Crystal; Symmetry; Case; Theory; Electronic heat capacity coefficient γ [mJ/(mol K²)]; experimental value
Pt3Co2; C2/m, No. 12; -; PBEsol+DMFT; 75.75; -
Ti6O; Cmmm, No. 65; (010) facet, 4.1 Å thick film; PBEsol+DMFT; 47.257; -
MoNbVP3; R3, No. 146; -; PBEsol+DMFT; 8.778; -
VSn2TaTe5Se3; Pm; -; PBEsol+DMFT; 16.97; -
SrCo2Sn2; I4/mmm; -; PBEsol+DMFT; 11.565; -
Co3RhRu3; R3m, No. 160; -; PBEsol+DMFT; 43.029; -
MnMoNbTa; Imm2, No. 44; -; PBEsol+DMFT; 8.212; -
iron monosilicide (FeSi); P21/c, No. 14; uniaxially strained by +1.6% along [100], zero transverse strain; PBEsol+DMFT; 9.534; FeSi (cubic, P213): Sommerfeld coefficient = 5.1 mJ/(mol K²) (linear term below 0.1 K, from defect-induced carriers)
Cu3Ni4; I4/mmm, No. 139; -1.5% equibiaxial strain in (001); PBEsol+DMFT; 61.054; -
Mn2PdCo3; Amm2, No. 38; -; PBEsol+DMFT; 53.082; -
CoIrRu; P3m1, No. 156; external pressure of 12 GPa; PBEsol+DMFT; 17.193; -
VNbTa2N4; P-6m2, No. 187; (11-20) facet, 7.2 Å thick film; PBEsol+DMFT; 17.920; -
AlIrNbLi; P4/nmm, No. 129; -; PBEsol+DMFT; 4.228; -
Rh3Co2Ru3; Pmm2, No. 25; applied [010]–[001] shear of +4.5%; PBEsol+DMFT; 43.168; -
CoLaSi3; Fmm2, No. 42; -; PBEsol+DMFT; 5.015; -
MoTa3Ge2C2; P3m1, No. 156; -; PBEsol+DMFT; 8.176; -
Sc3Rh2In3; P-62m; -; PBEsol+DMFT; 16.752; -
Al2Ni3PdTi2; P3m1, No. 156; under uniaxial strain of -2% in the [1-100] direction; PBEsol+DMFT; 17.984; -
CoIrZr2; R-3m, No. 166; -; PBEsol+DMFT; 18.596; -
MoWTaP3; R3, No. 146; -; PBEsol+DMFT; 7.182; -
Pd4PtZr; F-43m, No. 216; -; PBEsol+DMFT; 9.942; -
Al3Rh4Mg; I41/amd, No. 141; -; PBEsol+DMFT; 3.304; -
Mn3Ta2Si; P63/mmc, No. 194; -; PBEsol+DMFT; 50.568; -
L10 PtV; -; -; PBEsol+DMFT; 4.506; -
V4W; I4/m, No. 87; -; PBEsol+DMFT; 20.220; -
Pt3Co; Pmmm, No. 47; -; PBEsol+DMFT; 58.72; -
Ru2BaO6; P-31m, No. 162; -; PBEsol+DMFT; 10.665; -
VNi5As; P4/mmm; -; PBEsol+DMFT; 35.980; -
Mo2Zr3HfSi4; Amm2, No. 38; -1% equibiaxial strain in (001); PBEsol+DMFT; 7.47; -
Zr2FeRh; Cmmm; -; PBEsol+DMFT; 16.928; -
SnCu3Rh6Si2; Immm, No. 71; -; PBEsol+DMFT; 12.41; -
GaFe6Ge; P-6m2, No. 187; -1% equibiaxial strain in (0001); PBEsol+DMFT; 214.96; -